According to DFT (r2SCAN), cubic Mg₃P₂ (space group Ia-3, #206) has a gravimetric heat capacity (T = 300 K) of 0.825 J/(g K).

At the DFT (r2SCAN) level, orthorhombic V₂SrO₆ (space group Pnma, #62) shows a gravimetric heat capacity (T = 300 K) of 0.589 J/(g K).

According to DFT (r2SCAN), OI-HfO₂ has a gravimetric heat capacity (T = 300 K) of 0.272 J/(g K).

At the r2SCAN+U level, Th2S3-type Ti₂O₃ shows a gravimetric heat capacity (T = 300 K) of 0.655 J/(g K).

At the DFT (r2SCAN) level, orthorhombic YLaO₃ (space group Ibca, #73) shows a gravimetric heat capacity (T = 300 K) of 0.385 J/(g K).